Computed values

Within PBEsol+DMFT, tetragonal AgTi2ZrN (#123) is found to have a Sommerfeld coefficient of 15.435 mJ/(mol K²).

Zn$_{2}$Be$_{8}$PoTe$_{9}$ (No. 6) was studied in r2SCAN+rVV10, harmonic, at constant volume, where its harmonic heat capacity C$_{V}$ at 298 K (r2SCAN) equals 430 J/(mol K).

V3Co2PN (P4/mmm) was studied in r2SCAN, harmonic, where its r2SCAN phonon entropy S$_{ph}$(298 K) equals 172.9 J/(mol K), its highest q = 0 phonon frequency from the analytic part of the r2SCAN dynamical matrix equals 626 cm⁻¹, its largest imaginary phonon frequency (r2SCAN, given as negative, 0 if none) equals 0 cm⁻¹, its lowest Γ-point optical phonon frequency (r2SCAN, negative if imaginary) equals 103 cm⁻¹, its mean phonon wavenumber at the r²SCAN level equals 262 cm⁻¹ and its zero-point energy (r2SCAN) equals 48.8 meV atom⁻¹.

MnInHfS$_{3}$ (No. 63) was studied in r²SCAN, where its energy above the convex hull equals 121 meV atom⁻¹, its atomization energy per atom equals 4.63 eV atom⁻¹, its DOS(E$_{F}$) equals 0.29 per eV per atom, its band value of the electronic specific heat coefficient equals 4.14 mJ/(mol K²), its crystallographic density D$_{x}$ equals 5.88 g/cm3 and its formation energy per atom including spin-orbit coupling equals -1.151 eV atom⁻¹.

PbCr$_{3}$S$_{5}$ (No. 12) was studied in r²SCAN, where its energy above the convex hull equals 8 meV atom⁻¹, its atomization energy per atom equals 4.06 eV atom⁻¹, its DOS(E$_{F}$) equals 0.23 per eV per atom, its band value of the electronic specific heat coefficient equals 4.95 mJ/(mol K²), its crystallographic density D$_{x}$ equals 4.97 g/cm3 and its formation energy per atom including spin-orbit coupling equals -0.936 eV atom⁻¹.

Within r2SCAN+rVV10, germanium diphosphide (GeP$_{2}$) (No. 55) is found to have a vibrational entropy at 50 K of 6.6 J/(mol K), a vibrational entropy at 100 K of 21.0 J/(mol K), a vibrational entropy at 200 K of 51.3 J/(mol K), a vibrational entropy at 298 K of 75.3 J/(mol K), a vibrational entropy at 600 K of 123.6 J/(mol K) and a vibrational entropy at 1000 K of 161.1 J/(mol K).

CrCo2Zn (Fm-3m) was studied in PBEsol+DMFT, where its Sommerfeld coefficient equals 64.36 mJ/(mol K²).

Within r²SCAN, tetragonal Co4CeB4 (#137) is found to have an energy above the convex hull of 5 meV atom⁻¹, an atomization energy per atom of 5.69 eV atom⁻¹, a DOS(E$_{F}$) of 0.26 per eV per atom, a band value of the electronic specific heat coefficient of 5.58 mJ/(mol K²) and a crystallographic density D$_{x}$ of 7.83 g/cm3.